Computed values

Calculations on holes in Ge$_{2}$SiS$_{6}$ (space group Ibam, No. 72) with r²SCAN + spin-orbit coupling yield a maximum S²σ/τ at room temperature of 6.9 ×10¹⁰ W/(m K² s), a maximum S²σ/τ at 600 K of 16 ×10¹⁰ W/(m K² s) and a maximum S²σ/τ at 900 K of 22 ×10¹⁰ W/(m K² s).
Calculations on a substitutional N impurity at the S site in MgCd$_{4}$S$_{5}$ (space group I$\bar{4}$, No. 82) (8g (0.1, 0.81, 0.76)) with r²SCAN+rVV10 with HSE06 band edges (remark: further charges may be stable) yield a free-to-bound emission linewidth at room temperature (electron capture in charge state 0) of 0.37 eV.
With r²SCAN+rVV10 with HSE06 band edges, we obtain for a substitutional Br impurity at the Se site in Sb$_{2}$Se$_{3}$ (space group C2/m, No. 12) (4i site, fractional coordinates 0.47, 0, 0.71, growth regime where this defect forms most readily) a defect formation energy with E$_{F}$ halfway between the VBM and CBM of 0.29 eV.
Calculations on HfSnO4 (space group P2/c) with DFT-r2SCAN yield a formation energy of -2.81 eV/atom.
With r²SCAN with HSE06 band edges, we obtain for F on Se's site in Ag2Ga2SeS3 (space group C2) (in the growth that favours it most) a defect formation energy with E$_{F}$ halfway between the VBM and CBM of 1.19 eV.
Calculations on MgHfRh2 (space group P4/mmm) with DFT-r2SCAN yield a B$_{0}$ of 153 GPa.
Calculations on La$_{5}$Mo$_{4}$O$_{16}$ (space group P1, No. 1) with r²SCAN+U yield a vibrational contribution to the free energy at 50 K of 60 meV atom⁻¹, a vibrational contribution to the free energy at 100 K of 58 meV atom⁻¹, a vibrational contribution to the free energy at 200 K of 47 meV atom⁻¹, a vibrational contribution to the free energy at 298 K of 28 meV atom⁻¹, a vibrational contribution to the free energy at 600 K of -67 meV atom⁻¹ and a vibrational contribution to the free energy at 1000 K of -249 meV atom⁻¹.
Calculations on Bi(N3)3 (space group P-1) with perturbation theory (r²SCAN) yield an ion-clamped dielectric constant passed to AMSET of 4.2.
With DFT-r2SCAN, we obtain for La$_{5}$Rh$_{3}$Ga$_{2}$ (space group I2$_{1}$3, No. 199) an average Bader charge of La of 1.16 e, an average Bader charge of Rh of -1.58 e and an average Bader charge of Ga of -0.52 e.
Calculations on TaVGe (space group Pnma) with DFT-r2SCAN yield a product of resistivity and electron mean free path along the least favourable axis of 30.0 ×10⁻¹⁶ Ω m².
With r²SCAN+rVV10, we obtain for CsLaGeSe$_{4}$ (space group P2$_{1}$, No. 4) a theoretical min. direct gap of 2.16 eV.
Calculations on YbIn$_{2}$ (space group P6$_{3}$/mmc, No. 194) with DFT-r2SCAN yield an unscreened plasma energy ħω_pl of 2.4 eV, a v$_{F}$,rms of 0.46 ×10⁶ m/s, an ω$_{log}$ of 9.8 meV, an Allen–Dynes root-mean-square phonon frequency ω$_{2}$ of 12 meV, a λ⟨ω²⟩ of 13 meV² and a phonon energy at which the cumulative electron-phonon coupling λ(ω) reaches half its total of 10 meV.
Calculations on a Ge-on-Al antisite in Al$_{2}$Ge$_{2}$O$_{7}$ (space group C2/c, No. 15) with DD-RSH-CAM yield an E(+/-) - E$_{VBM}$ of 6.25 eV and an E$_{CBM}$ - E(+/-) of 1.69 eV.
With DFT-r2SCAN, we obtain for Ba$_{3}$Ag$_{2}$Ge$_{4}$ (space group C2/m, No. 12) a formation energy of -0.55 eV/atom.
Calculations on Ta$_{3}$ZnC$_{2}$ (space group P6$_{3}$/mmc, No. 194) with DFT-r2SCAN yield an interband part of Im ε(ω) at a photon energy of 3 eV of 16 and an interband part of Im ε(ω) at a photon energy of 5 eV of 7.4.
With r²SCAN+U, we obtain for SnVO$_{4}$ (space group Cmmm, No. 65) a tin phonon band centre of 211 1/cm, a vanadium phonon band centre of 297 1/cm and an oxygen phonon band centre of 463 1/cm.